First-principles data

We ran r2SCAN on LaCo3CuC [P6/mmm] and found that its ΔE_hull is 125 meV atom⁻¹, its crystal binding energy relative to isolated atoms is 4.96 eV atom⁻¹, its DOS at EF is 0.31 per eV per atom, its unrenormalized Sommerfeld coefficient γ0 is 4.44 mJ/(mol K²) and its volumetric mass density is 8.57 g/cm^3. When Ba2MnIr3O12 [R-3m, rhombohedral] is calculated with r2SCAN, the ΔE_hull is 53 meV atom⁻¹, the crystal binding energy relative to isolated atoms is 5.05 eV atom⁻¹, the DOS at EF is 0.29 per eV per atom, the unrenormalized Sommerfeld coefficient γ0 is 12.2 mJ/(mol K²), the volumetric mass density is 7.51 g/cm^3 and the DFT+SOC formation energy is -1.576 eV atom⁻¹. When CdBiSb [C2/m, monoclinic] is calculated with r²SCAN+rVV10, the ΔE_hull is 124 meV atom⁻¹, the crystal binding energy relative to isolated atoms is 2.15 eV atom⁻¹, the DOS at EF is 0.39 per eV per atom, the unrenormalized Sommerfeld coefficient γ0 is 2.79 mJ/(mol K²), the volumetric mass density is 8.56 g/cm^3 and the DFT+SOC formation energy is 0.080 eV atom⁻¹. We ran r2SCAN on Ti6MoZn5 [Cmmm, orthorhombic] and found that its ΔE_hull is 12 meV atom⁻¹, its crystal binding energy relative to isolated atoms is 3.66 eV atom⁻¹, its DOS at EF is 0.81 per eV per atom, its unrenormalized Sommerfeld coefficient γ0 is 22.9 mJ/(mol K²) and its volumetric mass density is 6.40 g/cm^3. We ran r2SCAN on Pd3Au2Sn2 [C2/m, monoclinic] and found that its ΔE_hull is 67 meV atom⁻¹, its crystal binding energy relative to isolated atoms is 3.97 eV atom⁻¹, its DOS at EF is 0.35 per eV per atom, its unrenormalized Sommerfeld coefficient γ0 is 5.81 mJ/(mol K²), its volumetric mass density is 12.87 g/cm^3 and its DFT+SOC formation energy is -0.300 eV atom⁻¹. We ran r2SCAN on Co3Ni2Ga3 [Pm, monoclinic] and found that its ΔE_hull is 52 meV atom⁻¹, its crystal binding energy relative to isolated atoms is 4.21 eV atom⁻¹, its DOS at EF is 0.46 per eV per atom, its unrenormalized Sommerfeld coefficient γ0 is 8.72 mJ/(mol K²) and its volumetric mass density is 8.88 g/cm^3. When Pd14AuIn [Amm2] is calculated with r2SCAN, the ΔE_hull is 34 meV atom⁻¹, the crystal binding energy relative to isolated atoms is 4.06 eV atom⁻¹, the DOS at EF is 1.14 per eV per atom, the unrenormalized Sommerfeld coefficient γ0 is 43.0 mJ/(mol K²), the volumetric mass density is 12.16 g/cm^3 and the DFT+SOC formation energy is -0.115 eV atom⁻¹. When Mg4FeRh5 [P4/mmm, tetragonal] is calculated with r2SCAN, the ΔE_hull is 3 meV atom⁻¹, the crystal binding energy relative to isolated atoms is 4.31 eV atom⁻¹, the DOS at EF is 0.36 per eV per atom, the unrenormalized Sommerfeld coefficient γ0 is 8.4 mJ/(mol K²) and the volumetric mass density is 7.67 g/cm^3. We ran r2SCAN on Ba2PdInO6 [Fm-3m, cubic] and found that its ΔE_hull is 73 meV atom⁻¹, its crystal binding energy relative to isolated atoms is 4.59 eV atom⁻¹, its DOS at EF is 0.60 per eV per atom, its unrenormalized Sommerfeld coefficient γ0 is 14.2 mJ/(mol K²) and its volumetric mass density is 7.06 g/cm^3. When TbPdTl [P-62m, hexagonal] is calculated with r2SCAN (remark: 4f levels left out), the ΔE_hull is 0.0 meV atom⁻¹, the DOS at EF is 0.77 per eV per atom, the unrenormalized Sommerfeld coefficient γ0 is 5.43 mJ/(mol K²), the volumetric mass density is 11.74 g/cm^3 and the DFT+SOC formation energy is -0.764 eV atom⁻¹. When Ti2Pd2GaAl [P-6m2, hexagonal] is calculated with r2SCAN, the ΔE_hull is 20 meV atom⁻¹, the crystal binding energy relative to isolated atoms is 4.68 eV atom⁻¹, the DOS at EF is 0.51 per eV per atom, the unrenormalized Sommerfeld coefficient γ0 is 7.20 mJ/(mol K²) and the volumetric mass density is 7.34 g/cm^3. When Zr3Cu3C [Fd-3m, cubic] is calculated with r2SCAN, the ΔE_hull is 31 meV atom⁻¹, the crystal binding energy relative to isolated atoms is 5.60 eV atom⁻¹, the DOS at EF is 0.63 per eV per atom, the unrenormalized Sommerfeld coefficient γ0 is 10.36 mJ/(mol K²) and the volumetric mass density is 7.41 g/cm^3. When Cu2Ge [P4/nmm] is calculated with r2SCAN, the ΔE_hull is 81 meV atom⁻¹, the crystal binding energy relative to isolated atoms is 3.81 eV atom⁻¹, the DOS at EF is 0.34 per eV per atom, the unrenormalized Sommerfeld coefficient γ0 is 2.40 mJ/(mol K²) and the volumetric mass density is 8.15 g/cm^3. We ran r2SCAN on La6RuPt2 [P21/c, monoclinic] and found that its ΔE_hull is 25 meV atom⁻¹, its crystal binding energy relative to isolated atoms is 5.28 eV atom⁻¹, its DOS at EF is 1.00 per eV per atom, its unrenormalized Sommerfeld coefficient γ0 is 21.15 mJ/(mol K²), its volumetric mass density is 7.82 g/cm^3 and its DFT+SOC formation energy is -0.679 eV atom⁻¹. We ran r2SCAN on NbNiPt14 [P4/mmm, tetragonal] and found that its ΔE_hull is 37 meV atom⁻¹, its crystal binding energy relative to isolated atoms is 5.89 eV atom⁻¹, its DOS at EF is 1.12 per eV per atom, its unrenormalized Sommerfeld coefficient γ0 is 42.4 mJ/(mol K²), its volumetric mass density is 19.74 g/cm^3 and its DFT+SOC formation energy is -0.210 eV atom⁻¹. When RhV3Te8 [C2/m, monoclinic] is calculated with r²SCAN+rVV10, the ΔE_hull is 88 meV atom⁻¹, the crystal binding energy relative to isolated atoms is 3.83 eV atom⁻¹, the DOS at EF is 0.37 per eV per atom, the unrenormalized Sommerfeld coefficient γ0 is 10.3 mJ/(mol K²), the volumetric mass density is 6.82 g/cm^3 and the DFT+SOC formation energy is -0.440 eV atom⁻¹. When TiNbN2 [P4/mmm] is calculated with r2SCAN, the ΔE_hull is 119 meV atom⁻¹, the crystal binding energy relative to isolated atoms is 6.69 eV atom⁻¹, the DOS at EF is 0.44 per eV per atom, the unrenormalized Sommerfeld coefficient γ0 is 4.12 mJ/(mol K²) and the volumetric mass density is 6.90 g/cm^3. We ran r²SCAN+rVV10 on Bi2Cu2InO4S2 [I4/mmm, tetragonal] and found that its ΔE_hull is 34 meV atom⁻¹, its crystal binding energy relative to isolated atoms is 4.13 eV atom⁻¹, its DOS at EF is 0.23 per eV per atom, its unrenormalized Sommerfeld coefficient γ0 is 5.9 mJ/(mol K²), its volumetric mass density is 7.76 g/cm^3 and its DFT+SOC formation energy is -1.006 eV atom⁻¹. When CeU4O10 [I4/mmm] is calculated with r²SCAN+U, the ΔE_hull is 18 meV atom⁻¹, the DOS at EF is 0.26 per eV per atom, the unrenormalized Sommerfeld coefficient γ0 is 9.2 mJ/(mol K²), the volumetric mass density is 10.17 g/cm^3 and the N(EF) with SOC is 0.27 per eV per atom. We ran r2SCAN on NaCu2HgF8 [I422, tetragonal] and found that its ΔE_hull is 31 meV atom⁻¹, its crystal binding energy relative to isolated atoms is 3.28 eV atom⁻¹, its DOS at EF is 0.45 per eV per atom, its unrenormalized Sommerfeld coefficient γ0 is 12.7 mJ/(mol K²), its volumetric mass density is 5.62 g/cm^3 and its DFT+SOC formation energy is -1.910 eV atom⁻¹. We ran r2SCAN on TaVSi4 [P2, monoclinic] and found that its ΔE_hull is 24 meV atom⁻¹, its crystal binding energy relative to isolated atoms is 5.65 eV atom⁻¹, its DOS at EF is 0.41 per eV per atom, its unrenormalized Sommerfeld coefficient γ0 is 5.88 mJ/(mol K²), its volumetric mass density is 7.04 g/cm^3 and its DFT+SOC formation energy is -0.436 eV atom⁻¹. When Zr8Ag [I4/mmm, tetragonal] is calculated with r2SCAN, the ΔE_hull is 114 meV atom⁻¹, the crystal binding energy relative to isolated atoms is 5.30 eV atom⁻¹, the DOS at EF is 1.55 per eV per atom, the unrenormalized Sommerfeld coefficient γ0 is 32.94 mJ/(mol K²) and the volumetric mass density is 6.92 g/cm^3. When Ta4Ir5 [I4/mmm] is calculated with r2SCAN, the ΔE_hull is 34 meV atom⁻¹, the crystal binding energy relative to isolated atoms is 8.14 eV atom⁻¹, the DOS at EF is 0.61 per eV per atom, the unrenormalized Sommerfeld coefficient γ0 is 13.05 mJ/(mol K²), the volumetric mass density is 19.72 g/cm^3 and the DFT+SOC formation energy is -0.651 eV atom⁻¹. We ran r2SCAN on MgMn2S4 [I41/amd, tetragonal] and found that its ΔE_hull is 61 meV atom⁻¹, its crystal binding energy relative to isolated atoms is 3.93 eV atom⁻¹, its DOS at EF is 0.27 per eV per atom, its unrenormalized Sommerfeld coefficient γ0 is 4.41 mJ/(mol K²) and its volumetric mass density is 3.23 g/cm^3. When HfZrSnN [P-6m2, hexagonal] is calculated with r2SCAN, the ΔE_hull is 97 meV atom⁻¹, the crystal binding energy relative to isolated atoms is 6.19 eV atom⁻¹, the DOS at EF is 0.41 per eV per atom, the unrenormalized Sommerfeld coefficient γ0 is 3.84 mJ/(mol K²), the volumetric mass density is 9.85 g/cm^3 and the DFT+SOC formation energy is -1.160 eV atom⁻¹. We ran r2SCAN on Ti3MoIr [Cmcm] and found that its ΔE_hull is 0.0 meV atom⁻¹, its crystal binding energy relative to isolated atoms is 5.92 eV atom⁻¹, its DOS at EF is 0.35 per eV per atom, its unrenormalized Sommerfeld coefficient γ0 is 4.15 mJ/(mol K²), its volumetric mass density is 9.19 g/cm^3 and its DFT+SOC formation energy is -0.564 eV atom⁻¹. When Hf3Cu2Ge3 [Cmcm] is calculated with r2SCAN, the ΔE_hull is 27 meV atom⁻¹, the crystal binding energy relative to isolated atoms is 5.37 eV atom⁻¹, the DOS at EF is 0.43 per eV per atom, the unrenormalized Sommerfeld coefficient γ0 is 8.16 mJ/(mol K²), the volumetric mass density is 11.18 g/cm^3 and the DFT+SOC formation energy is -0.556 eV atom⁻¹. When La2W2C3 [C2/m] is calculated with r2SCAN, the ΔE_hull is 24 meV atom⁻¹, the crystal binding energy relative to isolated atoms is 6.90 eV atom⁻¹, the DOS at EF is 0.33 per eV per atom, the unrenormalized Sommerfeld coefficient γ0 is 5.39 mJ/(mol K²), the volumetric mass density is 9.80 g/cm^3 and the DFT+SOC formation energy is -0.230 eV atom⁻¹. When CaGaBi2 [P4/mmm, tetragonal] is calculated with r²SCAN+rVV10, the ΔE_hull is 105 meV atom⁻¹, the crystal binding energy relative to isolated atoms is 2.98 eV atom⁻¹, the DOS at EF is 0.36 per eV per atom, the unrenormalized Sommerfeld coefficient γ0 is 3.36 mJ/(mol K²), the volumetric mass density is 8.03 g/cm^3 and the DFT+SOC formation energy is -0.390 eV atom⁻¹. We ran r2SCAN on Ag7In [Fm-3m, cubic] and found that its ΔE_hull is 0.0 meV atom⁻¹, its crystal binding energy relative to isolated atoms is 2.84 eV atom⁻¹, its DOS at EF is 0.21 per eV per atom, its unrenormalized Sommerfeld coefficient γ0 is 3.92 mJ/(mol K²) and its volumetric mass density is 10.16 g/cm^3. We ran r2SCAN on Y4Ir3 [R-3m, rhombohedral] and found that its ΔE_hull is 0.0 meV atom⁻¹, its crystal binding energy relative to isolated atoms is 6.27 eV atom⁻¹, its DOS at EF is 0.45 per eV per atom, its unrenormalized Sommerfeld coefficient γ0 is 7.42 mJ/(mol K²), its volumetric mass density is 9.86 g/cm^3 and its DFT+SOC formation energy is -0.834 eV atom⁻¹. We ran r2SCAN on LaAuAl6 [P4/mmm, tetragonal] and found that its ΔE_hull is 33 meV atom⁻¹, its crystal binding energy relative to isolated atoms is 4.03 eV atom⁻¹, its DOS at EF is 0.24 per eV per atom, its unrenormalized Sommerfeld coefficient γ0 is 4.56 mJ/(mol K²), its volumetric mass density is 5.14 g/cm^3 and its DFT+SOC formation energy is -0.433 eV atom⁻¹.